Computed values

Ca4Al5 in P63/mmc | r2SCAN | interband ε2 (0.5 eV): 50 | interband ε2 (0.75 eV): 44 | interband ε2 (1 eV): 30 | interband ε2 (1.25 eV): 29 | interband ε2 (1.5 eV): 25 | interband ε2 (2 eV): 21
Pb$_5$Hg$_2$Se$_2$Te$_5$ in #160 | LDA (remark: doubtful: it includes the strain energy of another functional's geometry) | formation energy: -0.31 eV per atom
La3Au4In7 in C2/m | r2SCAN | plasma frequency: 3.28 eV | rms Fermi velocity: 5.29 ×10⁵ m/s | resistivity times mean free path: 25.6 ×10⁻¹⁶ Ω m² | lowest plasma frequency: 2.49 eV | highest plasma frequency: 3.97 eV | resistivity times mean free path along best axis: 17.0 ×10⁻¹⁶ Ω m²
MgZn$_3$Se$_4$ in #121, substitutional antimony on the selenium site | r2SCAN, against HSE06's band edges | defect's donor level, below the conduction-band bottom: 2.18 eV | defect's acceptor level, above the valence-band top: 1.31 eV | defect's deepest level, from the nearer band edge: 1.31 eV
CaYAu4 in Amm2 | r2SCAN | formation energy: -0.73 eV per atom
RbLiTlSe$_2$ in #12 | r2SCAN+rVV10 | band centre from the Fermi level (filled shells, Se 4p): -2.51 eV
CaHgGa$_2$Br$_8$ in #148 | r2SCAN+rVV10 | electron mass (in the ab plane): 1.7 m_e | electron mass (along c): 6.0 m_e
MgSc$_2$S$_4$ thiospinel, (111) face, terminated by half a plane of Sc, with Mg beneath, from the bulk band edges | r2SCAN | surface electron affinity: 3.55 eV
T′-Pr$_2$CuO$_4$ in #139 | r2SCAN | rms displacement along one axis at 0 K (Pr): 0.032 Å | rms displacement along one axis at 0 K (Cu): 0.039 Å | rms displacement along one axis at 0 K (O): 0.057 Å
RbGd2CuSe4 in Cmcm | r2SCAN+rVV10 and PBEsol | highest polar longitudinal frequency: 213 cm-1
a-InYO$_3$ on 4H-SiC | r2SCAN with hybrid band edges (remark: a learned potential made the glass; this method failed a lab check: barrier for electrons) | electron barrier: -1.08 eV
I$\bar{4}$2d CuAlTe$_2$(001)/I$\bar{4}$2d CdSnP$_2$(100) heterojunction, coincidence cell 2 | r2SCAN+rVV10 with dielectric-dependent hybrid r2SCAN band edges (remark: not checked against measurements) | valence offset (film less substrate): 0.65 eV | conduction offset (film less substrate): 1.59 eV